Formula, Space group, System, Functional, Remark, Result, measured
SrIrTeO6, "P312, No. 149", -, DFT (r2SCAN), without LO-TO splitting, highest optical phonon frequency at Γ 681 cm⁻¹, -
Ge, P43212, "(101) surface, ending in Ge over 2 Ge, from the bulk band edges", DFT (r2SCAN), -, surface EA 4.67 eV, "Ge (diamond, Fd-3m): surface electron affinity = 4.13 eV (298 K)"
BaSr3CaO5, Cm, -, DFT (r2SCAN), -, mean electronic dielectric constant ε∞ 3.621; direction-averaged n(0) 1.903, -
Ta4PtC2, "Cmcm, No. 63", -, DFT (r2SCAN), -, calculated bandgap 0.00 eV, -
Fe5Se4, I4/m, -, DFT (r2SCAN), -, N_3d(EF) of Fe in states/(eV·Fe atom) 0.46; N_4p(EF) of Se in states/(eV·Se atom) 0.24, -
Tl2ZnSnTe4, I-42m, -, r²SCAN+rVV10, -, band gap pressure coefficient -179 meV/GPa; calculated derivative of the band gap with respect to ln V 4.97 eV; calculated volume deformation potential of the minimum direct band gap 3.77 eV; modulus of hydrostatic compression 27.7 GPa, -
chalcopyrite ZnGeP2, I-42d, -, HSE06+SOC, -, electrical conductivity per relaxation time σ/τ of the undoped material at 900 K 9e-05 ×10¹⁸ per Ω m s, -
ScMnGe, "Pnma, No. 62", -, DFT-PBEsol, not the ground state, cell volume per atom 15.8 A^3/atom, -